[PBEsol] V2Mn3CoSi2 [No. 160], neutral vanadium-on-Co antisite, 32-atom host supercell: density of states within about 0.4 eV of the Fermi level = 0.620 states/eV per atom, spin polarisation near the Fermi level = -3.36 %, net spin moment of the cell = 1.29 μB, largest spin moment on one atom = 0.438 μB
[r2SCAN+rVV10] Ba3OS2 [No. 164]: vibrational free energy (50 K) = 25 meV/atom, vibrational free energy (100 K) = 19 meV/atom, vibrational free energy (200 K) = -5 meV/atom, vibrational free energy (298 K) = -40 meV/atom, vibrational free energy (600 K) = -191 meV/atom, vibrational free energy (1000 K) = -452 meV/atom
[r2SCAN] HfTa2Al4 [No. 139]: elastic constant (C11) = 254 GPa, elastic constant (C12) = 108 GPa, elastic constant (C13) = 79.0 GPa, elastic constant (C33) = 288 GPa, elastic constant (C44) = 93.3 GPa, elastic constant (C66) = 139 GPa
[HSE06] NaErGeO4 [Pnma]: energy of formation = -2.58 eV per atom
[HSE06] Hg2Cd3SSe4 [No. 160], fixed Hg2Zn3SSe4 cell: calculated smallest direct gap = 0.847 eV
[HSE06] Li3TbBi2 [P-3m1], holes: Seebeck coefficient at 300 K (doping 1e+18 per cm³) = 30 μV/K, Seebeck coefficient at 300 K (doping 1e+19 per cm³) = 108 μV/K, Seebeck coefficient at 300 K (doping 1e+20 per cm³) = 41 μV/K
[r2SCAN+D3(BJ)] Zn2SeS [P-4m2], 4 + 4 superlattice: calculated band gap = 2.18 eV
[PET-MAD-S 1.6 (machine-learned potential)] LiMgLaPd2 [No. 22]: highest zone-centre vibration of the computed cell = 390.9 cm⁻¹, energy of mixing from Mg2LaPd2 and Li2LaPd2 in the I4/mmm structure = -13.77 meV/atom